Within hybrid DFT (HSE06), N on P's site next to a vacancy of In in zinc-blende InP (F-43m) (remark: N_P–v_In(+1) can rearrange into a lower defect; the host may rearrange around N_P–v_In(+1); N_P–v_In can rearrange into a lower defect) is found to have a metastable transition level above valence band (+2/+1) of 0.21 eV and a metastable transition level below conduction band (+2/+1) of 1.14 eV.